First-principles data

With DFT-r2SCAN, we obtain for V2WRu [P4/mmm] a product of resistivity and electron mean free path along the least favourable axis of 14.7 ×10⁻¹⁶ Ω m². With DFT-r2SCAN, we obtain for YMgPt4Al2 [R-3m] a product of resistivity and electron mean free path along the least favourable axis of 26.6 ×10⁻¹⁶ Ω m². Calculations on Ni$_{2}$VSe$_{4}$ [No. 12] with DFT-r2SCAN yield a product of resistivity and electron mean free path along the least favourable axis of 87.3 ×10⁻¹⁶ Ω m². Calculations on CaPt$_{2}$Sb$_{2}$ [No. 11] with DFT-r2SCAN yield a product of resistivity and electron mean free path along the least favourable axis of 43.0 ×10⁻¹⁶ Ω m². Calculations on Sc$_{3}$Zn$_{4}$Ge$_{2}$ [No. 189] with DFT-r2SCAN yield a product of resistivity and electron mean free path along the least favourable axis of 27.4 ×10⁻¹⁶ Ω m². Calculations on Mg3In13 [P4/mmm] with DFT-r2SCAN yield a product of resistivity and electron mean free path along the least favourable axis of 13.2 ×10⁻¹⁶ Ω m². Calculations on LaAu$_{2}$Al$_{4}$Ge [No. 129] with DFT-r2SCAN yield a product of resistivity and electron mean free path along the least favourable axis of 39.3 ×10⁻¹⁶ Ω m². With DFT-r2SCAN, we obtain for CaYPd4In2 [P-6m2] a product of resistivity and electron mean free path along the least favourable axis of 21.5 ×10⁻¹⁶ Ω m². Calculations on CaZr$_{2}$F$_{11}$ [No. 72] with DFT-r2SCAN yield a product of resistivity and electron mean free path along the least favourable axis of 116 ×10⁻¹⁶ Ω m² and a transport spin polarization of -100 %. Calculations on Sc$_{4}$AlC$_{2}$Sb [No. 187] with DFT-r2SCAN yield a product of resistivity and electron mean free path along the least favourable axis of 522 ×10⁻¹⁶ Ω m². With DFT-r2SCAN, we obtain for LaNi$_{3}$Ga [No. 74] a product of resistivity and electron mean free path along the least favourable axis of 26.3 ×10⁻¹⁶ Ω m². With DFT-r2SCAN, we obtain for Sc$_{4}$ZnGa$_{3}$ [No. 25] a product of resistivity and electron mean free path along the least favourable axis of 35.7 ×10⁻¹⁶ Ω m² and a transport spin polarization of 16 %. Calculations on Pd$_{3}$Cu$_{5}$ [No. 65] with DFT-r2SCAN yield a product of resistivity and electron mean free path along the least favourable axis of 10.2 ×10⁻¹⁶ Ω m². With DFT-r2SCAN, we obtain for SrCu2GaAl [P4/nmm] a product of resistivity and electron mean free path along the least favourable axis of 20.4 ×10⁻¹⁶ Ω m². Calculations on NiCoTe$_{4}$ [No. 12] with r²SCAN+rVV10 yield a product of resistivity and electron mean free path along the least favourable axis of 36.1 ×10⁻¹⁶ Ω m². Calculations on Co$_{5}$Pt$_{4}$ [No. 139] with DFT-r2SCAN yield a product of resistivity and electron mean free path along the least favourable axis of 11.7 ×10⁻¹⁶ Ω m² and a transport spin polarization of 65 %. Calculations on Ti3NbFe8 [R3m] with DFT-r2SCAN yield a product of resistivity and electron mean free path along the least favourable axis of 15.7 ×10⁻¹⁶ Ω m² and a transport spin polarization of 1 %. With DFT-r2SCAN, we obtain for Au$_{12}$Zn$_{5}$Al$_{2}$ [No. 12] a product of resistivity and electron mean free path along the least favourable axis of 16.1 ×10⁻¹⁶ Ω m². With DFT-r2SCAN, we obtain for L10 FePd [P4/mmm] a product of resistivity and electron mean free path along the least favourable axis of 8.41 ×10⁻¹⁶ Ω m² and a transport spin polarization of 37 %. With DFT-r2SCAN, we obtain for MgNiGa$_{2}$ [No. 63] a product of resistivity and electron mean free path along the least favourable axis of 18.2 ×10⁻¹⁶ Ω m². With DFT-r2SCAN, we obtain for SrCaPd$_{2}$As$_{2}$ [No. 164] a product of resistivity and electron mean free path along the least favourable axis of 60.8 ×10⁻¹⁶ Ω m². With DFT-r2SCAN, we obtain for Cs$_{4}$RbAu$_{2}$H [No. 12] a product of resistivity and electron mean free path along the least favourable axis of 86.8 ×10⁻¹⁶ Ω m². With DFT-r2SCAN, we obtain for Co3GeSi2 [P6/mmm] a product of resistivity and electron mean free path along the least favourable axis of 49.3 ×10⁻¹⁶ Ω m². With DFT-r2SCAN, we obtain for TiV$_{6}$Al [No. 38] a product of resistivity and electron mean free path along the least favourable axis of 40.9 ×10⁻¹⁶ Ω m² and a transport spin polarization of 44 %.